First-principles data

crystal  space group  theory  minimum wavelength for anomalous GVD in a waveguide [nm]
monoclinic rubidium aluminum titanium oxide RbAlTi₃O₈  Cm, No. 8  MPB, on r²SCAN with the gap of HSE06  665